DFT results

r²SCAN+rVV10 run on La4BiSbAs2 [P2/m] finished: elastic constant (C46) = 18.1 GPa
r²SCAN with HSE06 band edges run on YCuSe2 [P2/m], Y_i center finished: transition level above valence band (+1/0) = 1.58 eV, transition level below conduction band (+1/0) = 0.02 eV
r²SCAN+rVV10 run on Cs3Au3P2 [R-3m] finished: formation energy = -0.60 eV per atom
r²SCAN+rVV10 run on C32H24N2O14Rh2 [P-1] finished: other spins edge below the valence band top = 0.00 eV, other spins edge above the conduction band bottom = 1.04 eV
optB88-vdW run on TiSnPtS6 [P3m1] finished: volume = 20.7 Å³ per atom
r²SCAN run on Ni4Cu3Zn2 [C2/m] finished: absorption of a small sphere in water (400 to 700 nm) = 18 μm²/μm³, absorption of a small sphere in water (700 to 1350 nm) = 4.7 μm²/μm³
r²SCAN+U run on K3Ag2PuBr9 [C2/m] finished: volume = 33.4 Å³ per atom
r²SCAN run on Ba3Zn2In2 [C2/m] finished: interband ε2 (0.5 eV) = 50, interband ε2 (0.75 eV) = 34, interband ε2 (1 eV) = 29, interband ε2 (1.25 eV) = 27, interband ε2 (1.5 eV) = 21, interband ε2 (2 eV) = 7.9
r²SCAN run on TcFe5Al4 [P4/mmm] finished: bulk modulus = 126 GPa
r²SCAN on a learned potential's paths run on Sc5Ge2Te2 [Cmce], Sc migration by the interstitial mechanism, path: the easiest that leads in all three directions finished: migration barrier in all three directions = 1.36 eV
MACE-MPA-0 (machine-learned potential) run on NbNi3 [P6_3/mmc] finished: lowest optical phonon at the zone centre (negative if imaginary) = 112.2 cm⁻¹
r²SCAN+rVV10 run on I4/mmm Sr4P2O(001) on P3121 GeO2(10-11) finished: shortest distance across = 2.27 Å
r²SCAN and HSE06 run on Sr2Ag(PO4)2 [C2/m] finished: highest polar longitudinal frequency = 1141 cm-1
WC run on ScSeS [P2_1], (100) face, d_slab = 7.4 Å (remark: doubtful: the cells may differ in a second way, such as a distortion that only some of them made, so their differences needn't come from the stated change) finished: surface ionization energy = 4.82 eV
r²SCAN run on Pr4Pd10In21 [C2/m] finished: plasma frequency = 3.37 eV, rms Fermi velocity = 5.39 ×10⁵ m/s, resistivity times mean free path = 25.1 ×10⁻¹⁶ Ω m², lowest plasma frequency = 1.90 eV, highest plasma frequency = 5.07 eV, resistivity times mean free path along best axis = 11.7 ×10⁻¹⁶ Ω m²
HISS run on Ba4AsBiO [I4mm] finished: calculated band gap = 1.32 eV